First-principles data

With r2SCAN+rVV10, we obtain for 4H-SnS2 a magnetic moment of 0.00 μB/formula unit.

With vdW-DF3-opt2, we obtain for rhombohedral Y2OBr2 (space group R-3m, #166) a magnetic moment of 0.00 μB/formula unit.

With rev-vdW-DF2, we obtain for monoclinic ZnO2C2N2 (space group C2/m, #12) a magnetic moment of 0.00 μB/formula unit.

Calculations on MgGd3O (space group Pm-3m) with r2SCAN (remark: not the ground state) yield a magnetic moment of 22.46 μB/formula unit.

With B3LYP, we obtain for Cu2Se3 (space group Fdd2) a magnetic moment of 0.00 μB/formula unit.

Calculations on Ba3Fe2TiO8 (space group P4/mmm) with r2SCAN+U yield a magnetic moment of 0.00 μB/formula unit.

Calculations on Ba7SrCaSi12O15(CN2)6N8 (space group P1) with PBE0 yield a magnetic moment of 0.00 μB/formula unit.

With PBEsol, we obtain for rhombohedral Zr-Fe-Co compound Zr2FeCo3 (space group R-3m, #166) a magnetic moment of 3.20 μB/formula unit.